DFT results

| Crystal | Symmetry | System | experiment | Functional | Remark | Result |
|---|---|---|---|---|---|---|
| monolayer PtSe2 on In(001) | - | - | - | r2SCAN+rVV10 | - | work of adhesion W_adh for rigid separation 0.525 J m⁻²; interlayer distance 2.901 angstrom; work function Φ of the contact 4.069 eV |
| Al0.75Sc0.25N | P63mc | random alloy | - | r²SCAN | - | mean nearest-neighbor Al–N bond distance 1.91 angstrom; mean nearest-neighbor Sc–N bond distance 2.07 angstrom |
| ordered Mg0.5Zn0.5O | P4/mmm | 3/3 SL | - | PET-OMat-S (machine-learned potential) | - | V/N 9.9 Å³ per atom |
| GeSiON2 | P21 | at 600 K | - | r²SCAN | - | phononic part of the thermal conductivity 20 W m⁻¹ K⁻¹; lattice thermal conductivity without isotope scattering 20 W m⁻¹ K⁻¹; polycrystalline lattice thermal conductivity (100 nm grain size) 9.9 W m⁻¹ K⁻¹; lattice heat diffusivity 7.3 mm²/s; volumetric specific heat at constant volume 2.74 MJ/(m³ K); heat-capacity-weighted anharmonic linewidth-to-frequency ratio in percent 1.3 |
| pyrite-type SnO2 | Pa-3 | (111) face, top layer 3 O, then Sn4O2, from the bulk band edges | SnO2 (P42/mnm): surface electron affinity = 4.9 eV | r²SCAN | - | E_vac − E_CBM 6.82 eV |
| KLi2AsSe4 | I-42m | vacant potassium site (Va_{K}) | - | r2SCAN+rVV10 with HSE06 band edges | further charges may be stable | 300 K emission peak width (FWHM) for capture of a CBM electron by the 0 charge state 0.42 eV |
| BaSr2Bi2O6 | I4/mmm | - | - | SCAN+rVV10 | doubtful: it includes the strain energy of another functional's geometry | heat of formation -2.17 eV/atom |
| Ga2AlAsSb2 | P3m1 | +2.25% uniaxial strain along [0001], other dimensions held | - | r²SCAN | - | frequency of the lowest Γ-point optical mode (negative values denote imaginary frequencies) 48.94 cm-1 |
| Ti3Zn2 | I4/mmm | - | - | r²SCAN | - | saturation magnetic polarisation J_s 0.097 T; degree of spin polarisation at the Fermi energy -14 % |
| Ti3CoC | Cmcm | - | - | r2SCAN + spin-orbit coupling | - | m_L(Co) with spins along the c direction 0.033 Bohr magnetons |
| RbKWS4 | P21/m | - | - | r2SCAN+rVV10 | - | minimum W–S interatomic distance 2.18 angstrom; minimum K–S interatomic distance 3.17 angstrom; minimum Rb–S interatomic distance 3.40 angstrom |
| AuAsS | Pca21 | - | - | HSE06 + spin-orbit coupling | - | Seebeck coefficient along a at zero doping and T = 600 K 405 μV K⁻¹; Seebeck coefficient along a at zero doping and T = 900 K 363 μV K⁻¹; undoped thermopower at 600 K with ∇T along b -422 μV K⁻¹; undoped thermopower at 900 K with ∇T along b -349 μV K⁻¹; intrinsic c-axis thermopower at 600 K -305 μV K⁻¹; intrinsic c-axis thermopower at 900 K -201 μV K⁻¹ |